Computed values

Task: estimate the r2SCAN+rVV10 shifted to the HSE06 gap result for C6H16Cl2N12O [Cmc21].
Answer: refractive index at long wavelengths 1.73, electronic permittivity 3.01, refractive index at 589 nm 1.77, birefringence at long wavelengths 0.251, birefringence at 589 nm 0.275 and Abbe number 32

Q: What does r2SCAN shifted to the HSE06 gap give for Cu3Al2Se6O18 [P21/c, monoclinic]?
A: The refractive index at long wavelengths is 1.90, the electronic permittivity is 3.61, the refractive index at 589 nm is 1.95, the birefringence at long wavelengths is 0.056, the birefringence at 589 nm is 0.047 and the Abbe number is 20.

Task: estimate the r2SCAN+U shifted to the HSE06 gap result for FeScTeO6 [P42nm].
Answer: refractive index at long wavelengths 2.05, electronic permittivity 4.22, refractive index at 589 nm 2.12, birefringence at long wavelengths 0.104, birefringence at 589 nm 0.108 and Abbe number 23

Q: What does r2SCAN shifted to the HSE06 gap give for CaMg3GeN4 [Cm]?
A: The refractive index at long wavelengths is 2.18, the electronic permittivity is 4.74, the refractive index at 589 nm is 2.28, the birefringence at long wavelengths is 0.034, the birefringence at 589 nm is 0.042 and the onset of direct absorption at 1 per μm is 2.77 eV.

Task: estimate the r2SCAN shifted to the HSE06 gap result for RuYbCa2O6 [P21/c, monoclinic].
Answer: refractive index at long wavelengths 2.24, electronic permittivity 5.02, refractive index at 589 nm 2.37, birefringence at long wavelengths 0.029, birefringence at 589 nm 0.045 and onset of direct absorption at 1 per μm 2.72 eV

Q: What does r2SCAN shifted to the HSE06 gap give for KIn(CO3)2 [R-3]?
A: The refractive index at long wavelengths is 1.62, the electronic permittivity is 2.61, the refractive index at 589 nm is 1.63, the birefringence at long wavelengths is 0.169, the birefringence at 589 nm is 0.179 and the Abbe number is 56.

Task: estimate the r2SCAN shifted to the HSE06 gap result for TaSbO4 [Pc, monoclinic].
Answer: refractive index at long wavelengths 2.24, electronic permittivity 5.00, refractive index at 589 nm 2.32, birefringence at long wavelengths 0.123, birefringence at 589 nm 0.150 and Abbe number 20
Experiment gives TaSbO4 (stibiotantalite, Pna21) a refractive index of 2.37 (at 589 nm, least principal value) and a size of the birefringence of 0.08 (single crystal, at 589 nm).

Task: estimate the r2SCAN+rVV10 shifted to the HSE06 gap result for C12H10Cl3P [C2/c, monoclinic].
Answer: refractive index at long wavelengths 1.85, electronic permittivity 3.42, refractive index at 589 nm 1.90, birefringence at long wavelengths 0.154, birefringence at 589 nm 0.177 and Abbe number 23

Q: What does r2SCAN+rVV10 shifted to the HSE06 gap give for C16H16N2OS [P-1, triclinic]?
A: The refractive index at long wavelengths is 1.84, the electronic permittivity is 3.40, the refractive index at 589 nm is 1.92, the birefringence at long wavelengths is 0.418, the birefringence at 589 nm is 0.496 and the Abbe number is 15.

Task: estimate the r2SCAN+rVV10 shifted to the HSE06 gap result for C4H10BaN8O6 [P-1].
Answer: refractive index at long wavelengths 1.75, electronic permittivity 3.06, refractive index at 589 nm 1.82, birefringence at long wavelengths 0.466, birefringence at 589 nm 0.589 and Abbe number 9.8

Q: What does r2SCAN+U shifted to the HSE06 gap give for Co3Pa(BO3)4 [C2]?
A: The refractive index at long wavelengths is 2.09, the electronic permittivity is 4.38, the refractive index at 589 nm is 2.36, the birefringence at long wavelengths is 0.244, the birefringence at 589 nm is 0.567 and the onset of direct absorption at 1 per μm is 2.02 eV.

Q: What does r2SCAN+U shifted to the HSE06 gap give for UTlRbCl6 [P-31c, trigonal]?
A: The refractive index at long wavelengths is 1.67, the electronic permittivity is 2.79, the refractive index at 589 nm is 1.70, the birefringence at long wavelengths is 0.040, the birefringence at 589 nm is 0.045 and the Abbe number is 33.